r²SCAN gives Ga₂Cu₅Sc in P4/mmm, No. 123 a wavelength (dip in reflectance) of 400 nm and a reflectance (dip in reflectance) of 46 %.
r²SCAN predicts that WMoCo2P4 in P-6m2 has a wavelength (dip in reflectance) of 520 nm and a reflectance (dip in reflectance) of 43 %.
r²SCAN predicts that PtMn₂MoN in P4/mmm, No. 123 has a wavelength (dip in reflectance) of 400 nm and a reflectance (dip in reflectance) of 41 %.
r2SCAN+rVV10 predicts that AmCsS₂ in R3̄m, No. 166 has a wavelength (dip in reflectance) of 400 nm and a reflectance (dip in reflectance) of 16 %.
r²SCAN predicts that ZnAu₄Y₂Si₃ in P4̄m2, No. 115 has a wavelength (dip in reflectance) of 660 nm and a reflectance (dip in reflectance) of 42 %.
r²SCAN predicts that Tl₃AuLi₄ in P4/mmm, No. 123 has a wavelength (dip in reflectance) of 580 nm and a reflectance (dip in reflectance) of 78 %.
r²SCAN predicts that Ir₂LaGeP in P4/nmm, No. 129 has a wavelength (dip in reflectance) of 480 nm and a reflectance (dip in reflectance) of 39 %.
r²SCAN predicts that CoFeTi₆ in I4/mmm, No. 139 has a wavelength (dip in reflectance) of 430 nm and a reflectance (dip in reflectance) of 51 %.
r²SCAN predicts that AuAg₅Se₄ in C2/m, No. 12 has a wavelength (dip in reflectance) of 520 nm and a reflectance (dip in reflectance) of 28 %.
r²SCAN gives Zn₅Y in P6/mmm, No. 191 a wavelength (dip in reflectance) of 480 nm and a reflectance (dip in reflectance) of 50 %.
r²SCAN predicts that SrScZn17 in R3m has a wavelength (dip in reflectance) of 650 nm and a reflectance (dip in reflectance) of 59 %.
r²SCAN gives Cd₂Ca in P6₃/mmc, No. 194 a wavelength (dip in reflectance) of 630 nm and a reflectance (dip in reflectance) of 68 %.
r2SCAN+rVV10 gives ZrSbS₄ in C2/m, No. 12 a wavelength (dip in reflectance) of 420 nm and a reflectance (dip in reflectance) of 22 %.
r²SCAN gives LaPd2Al8 in C2/m a wavelength (dip in reflectance) of 510 nm and a reflectance (dip in reflectance) of 57 %.
r2SCAN+rVV10 gives PdY₄TeSe₂ in P2/m, No. 10 a wavelength (dip in reflectance) of 410 nm and a reflectance (dip in reflectance) of 24 %.
r²SCAN gives RhMnS₄ in P2₁/c, No. 14 a wavelength (dip in reflectance) of 490 nm and a reflectance (dip in reflectance) of 41 %.